First-principles data

- Mg-Rh-Ir compound MgRh4Ir3 [C2/m]: r²SCAN resistivity–mean free path product along the worst axis 10.1 ×10⁻¹⁶ Ω m²
- mcbirneyite (Cu3V2O8), at 300 K: r²SCAN phonon frequency at which cumulative κ_lat reaches 50% of the total 72 cm^-1, phonon frequency at which cumulative κ_lat reaches 90% of the total 230 cm^-1
- TlTaOBr2Cl2 [C2], neutral vacant O site (Va_O), O-rich: r2SCAN+rVV10 E_form 6.1 eV
- CuPtAsO6 [C2/c]: r2SCAN+U site-resolved magnetic moment (Cu) 0.77 Bohr magnetons, site-resolved magnetic moment (Pt) 0.21 Bohr magnetons
- Zr3Ir4Ge2Si2 [Immm], iridium-193 Mössbauer spectra: r²SCAN Ir isomer shift relative to Ir metal -0.26 mm/s
- Ca2MgWN4 [Pmn21]: HSE theoretical electronic band gap 3.7 eV
- Ca-Pt-In-Sn compound Ca2Pt4InSn3 [P-4m2]: r²SCAN reflectivity (450 nm) 49 %, reflectivity (550 nm) 63 %, reflectivity (633 nm) 61 %, reflectivity (650 nm) 63 %
- C30H24Cl2N8O2 [P-1]: r2SCAN+rVV10 effective mass of electrons 6.90 m₀